DFT results

formula  symmetry  case  functional  remark  result
Rb₄V₆O₁₂(TeO₆)(TeO₃)₂  #167  -  r²SCAN shifted to the HSE06 gap  -  photon energy at which the direct absorption coefficient reaches 1 μm⁻¹ 4.05 eV; calculated onset energy in excess of the band gap E_g 0.02 eV; photon energy at which the direct absorption coefficient reaches 10 μm⁻¹ 4.53 eV; direct contribution to the absorption coefficient at 589 nm 0.00 per μm; ideal solar cell efficiency for a 0.5 μm thick absorber with direct absorption only 0.0 %
Ag₂PbBr₄  #12  (010) in-plane biaxial strain of -0.75%  HSE06  without LO-TO splitting  highest phonon wavenumber at q = 0 (without LO–TO splitting) 152 1/cm
TiAl₂  #65  -  HSE06  without LO-TO splitting  highest phonon wavenumber at q = 0 (without LO–TO splitting) 355 1/cm
MgTeO₄  #13  -  r²SCAN  -  phonon cut-off frequency ν_max 851 1/cm; highest LO phonon frequency at Γ 851 1/cm; first moment of the normalized phonon density of states 419 1/cm; Debye temperature θ_D from the average phonon frequency 803 K; largest gap in the vibrational density of states (VDOS) 42 1/cm; phonon zero-point energy E_ZP 77.9 meV/atom